{"formula": "Au5Ni", "sg": "P4/mmm", "xc": "PBEsol+DMFT", "Sommerfeld constant [mJ/(mol K²)]": 9.060}
{"formula": "NPdV₂", "sg": "P6₃/mmc", "xc": "r2SCAN+DMFT at 600 K with a fixed double counting", "proportion of states on the magnetic ions at the poorer edge of the DMFT band gap, defined as 0 if the gap is absent or set by a broad band [%]": 0.00, "electronic heat capacity coefficient by DMFT [mJ/(mol K²)]": 6.96}
{"formula": "Li4Al2Ti5Nb4O25", "sg": "P1", "xc": "r2SCAN, harmonic, at constant volume", "C_V(298 K) from r2SCAN harmonic phonons [J/(mol K)]": 720}
{"formula": "Al₈Mo₂Si", "sg": "C2/m", "xc": "DFT-r2SCAN", "energy above the ground-state hull [meV per atom]": 109, "cohesive energy (E_coh) [eV per atom]": 4.24, "density of states at the Fermi energy [per eV per atom]": 0.35, "band value of the electronic specific heat coefficient [mJ/(mol K²)]": 9.2, "density [g cm⁻³]": 4.12}
{"formula": "ordered CdS₀.₂Te₀.₈", "sg": "I-4m2", "xc": "DFT-PBEsol", "lowest zone-center optical phonon frequency (negative if imaginary) [cm⁻¹]": 29.43, "mean linear thermal expansivity at 300 K [ppm/°C]": 3.562, "Grüneisen constant γ at 300 K": 0.381, "constant-pressure heat capacity at 300 K [J/(mol K)]": 48.40, "S(298.15 K) [J/(mol K)]": 92.62}
{"formula": "K₂S₃U", "sg": "C2/m", "xc": "r2SCAN+rVV10", "energy above the ground-state hull [meV per atom]": 0.0, "cohesive energy (E_coh) [eV per atom]": 4.59, "density of states at the Fermi energy [per eV per atom]": 0.14, "band value of the electronic specific heat coefficient [mJ/(mol K²)]": 1.98, "density [g cm⁻³]": 4.19, "E_form (SOC) [eV per atom]": -1.756}
{"formula": "MgAl2O4 spinel", "sg": "Fd-3m", "xc": "r2SCAN, harmonic", "ratio of the frequencies just above and just below the lowest phonon gap in r2SCAN (1 for a gapless spectrum)": 1, "r2SCAN zero-point vibrational energy [meV per atom]": 88.1, "phonon entropy at 298 K calculated with r2SCAN [J/(mol K)]": 79.1, "experiment": "standard entropy = 84.535 J/(mol K) (spinel, 298 K, internally consistent dataset, optimised value)"}
{"formula": "Au₂Ca₂Cu", "sg": "Immm", "xc": "DFT-r2SCAN", "energy above the ground-state hull [meV per atom]": 82, "cohesive energy (E_coh) [eV per atom]": 3.58, "density of states at the Fermi energy [per eV per atom]": 0.39, "band value of the electronic specific heat coefficient [mJ/(mol K²)]": 4.60, "density [g cm⁻³]": 8.05, "E_form (SOC) [eV per atom]": -0.611}